{"compound": "Ir₂As₂TeSe", "space_group": "P2₁, no. 4", "method": "r²SCAN", "average bond length from Te to its 4 closest atoms [Å]": 2.596, "average bond length from Se to its 4 closest atoms [Å]": 2.555}
{"compound": "Al₅Pt", "space_group": "I4/mcm, no. 140", "method": "PET-MAD-S 1.6 (machine-learned potential)", "remark": "without LO-TO splitting", "ω_max(Γ) [cm⁻¹]": 471}
{"compound": "Rh₆HfSiP₃", "space_group": "P6̄, no. 174", "method": "r²SCAN", "D(EF) with spin-orbit interaction [per eV per atom]": 0.30, "atomization energy per atom with SOC [eV/atom]": 5.68}
{"compound": "Co₄Fe₂CGe₂", "system": "slab model of the (101) surface, approx. thickness: 12 Å, orientation: {111} (parent cubic basis), substitution: Pt for outermost Co", "method": "HSE06", "calculated energy band gap [eV]": 0.00}
{"compound": "AlInBa₂O₅", "space_group": "Imma, no. 74", "method": "r²SCAN", "total (electronic + ionic) dielectric constant": 14.7}
{"compound": "CuNiTiSc", "space_group": "F4̄3m, no. 216", "method": "r²SCAN", "Sc 3d projected DOS at the Fermi level (states/eV per Sc atom)": 0.61, "Ti 3d projected DOS at the Fermi level (states/eV per Ti atom)": 1.76, "Ni 3d projected DOS at the Fermi level (states/eV per Ni atom)": 0.49, "Cu 3d projected DOS at the Fermi level (states/eV per Cu atom)": 0.14}
{"compound": "FeSbSe", "space_group": "P2₁/c, no. 14", "system": "H in an interstitial position, growth conditions giving the lowest defect formation energy", "method": "r2SCAN with HSE06 band edges", "defect formation energy at mid-gap [eV]": 1.21}
{"compound": "In₃Ni₂", "space_group": "P3̄m1, no. 164", "system": "Ta replacing In (6-fold site), sublattice concentration 1/18", "method": "optB88-vdW", "near-Fermi-level density of states (DOS, window half-width ≈ 0.4 eV) [states/eV per atom]": 0.394}
{"compound": "Al₂In₂N₃P", "space_group": "Pm, no. 6", "system": "neutral In vacancy (next to 2 N and 2 P), biaxially strained by -2.4% in the (001) plane (ordered-cell indices), supercell of 32 atoms, chemical potentials of the pure elements", "method": "MACE-MPA-0 (machine-learned potential)", "energy of formation [eV]": -0.49}
{"compound": "Mg6AuBi2", "space_group": "P-62m", "method": "r²SCAN", "Au 5d projected DOS at the Fermi level (states/eV per Au atom)": 0.010, "Bi 6s projected DOS at the Fermi level (states/eV per Bi atom)": 0.002, "Bi 6p projected DOS at the Fermi level (states/eV per Bi atom)": 0.41}
{"compound": "double perovskite OsZnBa₂O₆", "method": "r²SCAN", "EFG Vzz (Ba) [×10²¹ V/m²]": 0.00, "EFG Vzz (Zn) [×10²¹ V/m²]": 0.00, "EFG Vzz (Os) [×10²¹ V/m²]": 0.00, "EFG Vzz (O) [×10²¹ V/m²]": 7.12, "ηQ(O)": 0.00, "modulus of the oxygen nuclear quadrupole coupling e²Qq/h [MHz]": 4.41}
{"compound": "MgLa₃", "space_group": "I4/mmm, no. 139", "method": "r²SCAN", "ε2 at 3 eV excluding the intraband (Drude) term": 7.4, "ε2 at 5 eV excluding the intraband (Drude) term": 3.4}
{"compound": "Mo2RhPd", "space_group": "P4/mmm", "method": "r²SCAN", "shear modulus of elasticity [GPa]": 131, "modulus of elasticity [GPa]": 337, "Poisson's coefficient ν": 0.29, "density [g/cc]": 11.3, "bulk modulus (K) [GPa]": 267, "Ranganathan–Ostoja-Starzewski anisotropy index": 1.2}
{"compound": "Cd2AgZn", "space_group": "Pm", "method": "BEEF-vdW", "cell volume per atom [Å3/atom]": 20.2}
{"compound": "CaO₂H₂", "space_group": "C2/c, no. 15", "system": "free carriers (electrons)", "method": "r2SCAN with spin–orbit coupling", "600 K Seebeck coefficient when doped to 1e+18 carriers per cubic centimeter [uV/K]": -493, "600 K Seebeck coefficient when doped to 1e+19 carriers per cubic centimeter [uV/K]": -297, "600 K Seebeck coefficient when doped to 1e+20 carriers per cubic centimeter [uV/K]": -124}
{"compound": "Ag₆Mg₅Ge", "space_group": "Immm, no. 71", "method": "r²SCAN", "bulk modulus B0 [GPa]": 73}
{"compound": "Cu₂GeTe₂S", "space_group": "Imm2, no. 44", "method": "r²SCAN", "L* (CIELAB colour)": 58, "color coordinate a*": 6, "CIELAB b*": -7, "chroma C*": 9}
{"compound": "Zr₅Ge₃", "space_group": "P6₃/mcm, no. 193", "method": "r²SCAN", "shear modulus of elasticity [GPa]": 80, "modulus of elasticity [GPa]": 199}
{"compound": "1T-TiTe₂", "method": "r²SCAN", "density [g/cc]": 5.82, "decomposition energy (negative if stable) [meV per atom]": -36, "E_coh [eV/atom]": 3.90, "D(EF) [per eV per atom]": 0.39, "expt.": "density = 6.26 g/cm³ (CdI2 type, X-ray diffraction), cohesive energy = 3.84 eV per atom (heats of formation)"}
{"compound": "IrLa₂CaSr", "space_group": "P4/mmm, no. 123", "method": "r²SCAN", "ε′(633 nm)": 0.34, "optical dielectric constant (imaginary part, 633 nm)": 16}
{"compound": "TaNiIr", "space_group": "Cmcm", "method": "r²SCAN", "ħω_p (intraband, unscreened) [eV]": 4.23, "minimum Drude plasma frequency over polarization directions [eV]": 2.77, "lowest plasmon energy [eV]": 16.84, "total solar absorptance of an opaque surface [%]": 41, "fraction of daylight transmitted by a 10-nm-thick film [%]": 21, "width of the hyperbolic frequency range [eV]": 0.00}
{"compound": "cubic ZnS(110)/rhombohedral B₆As(101̄1) junction", "method": "r2SCAN+rVV10 with HSE06 band edges", "valence-band edge of ZnS above that of B₆As [eV]": -0.686, "conduction-band edge of ZnS above that of B₆As [eV]": -0.673}
{"compound": "alpha-MnMoO4-type VCrO₄", "space_group": "C2/m, no. 12", "system": "neutral vanadium vacancy, 4i, frac. coords. 0.27 0 0.9, μ_V at the V-rich limit", "method": "r2SCAN+U", "energy of formation [eV]": 10.39}
{"compound": "AlGa₂Ir₃", "space_group": "P4/mmm, no. 123", "method": "HSE06", "remark": "without LO-TO splitting", "ω_max(Γ) [cm⁻¹]": 387}
{"compound": "BaSrSi", "space_group": "F-43m", "method": "HSE06", "calculated min. direct gap [eV]": 0.597}
{"compound": "B2 ZrCo", "space_group": "Pm-3m", "method": "r²SCAN", "n(Zr 4d) per atom summed over filled states": 3.2, "centre of gravity of the occupied Zr 4d states with respect to the Fermi energy [eV]": -2.40, "n(Co 3d) per atom summed over filled states": 7.7, "centre of gravity of the occupied Co 3d states with respect to the Fermi energy [eV]": -2.45}
{"compound": "VPbLiCl₆", "space_group": "P312, no. 149", "method": "r2SCAN+U", "magnetization M [μ_B/atom]": 0.00}
{"compound": "HfMnO₄", "space_group": "P2/c, no. 13", "system": "temp. 600 K", "method": "r2SCAN+U", "median mean free path (MFP) of heat-conducting phonons [nm]": 2.0, "median vg of heat-carrying phonons [km/s]": 2.5, "median relaxation time of heat-carrying phonons [ps]": 0.98}
{"compound": "Cd3Hg3Se2Te4", "space_group": "C222", "method": "Stillinger-Weber (force field)", "cell volume per atom [Å3/atom]": 31.8}
{"compound": "ThCaRb₂O₄", "space_group": "P2/m, no. 10", "system": "+2.4% (010) biaxial strain", "method": "GGA-PBEsol", "remark": "without LO-TO splitting", "ω_max(Γ) [cm⁻¹]": 507}
{"compound": "TiPtS4", "space_group": "P2/m", "method": "r2SCAN+D3(BJ)", "calculated min. direct gap [eV]": 0.792}
{"compound": "RhGaMgO₄", "space_group": "P4₁22, no. 91", "method": "r²SCAN", "vibrational Helmholtz free energy at 50 K [meV per atom]": 74, "vibrational Helmholtz free energy at 100 K [meV per atom]": 73, "vibrational Helmholtz free energy at 200 K [meV per atom]": 67, "vibrational Helmholtz free energy at 298 K [meV per atom]": 55, "vibrational Helmholtz free energy at 600 K [meV per atom]": -18, "vibrational Helmholtz free energy at 1000 K [meV per atom]": -169}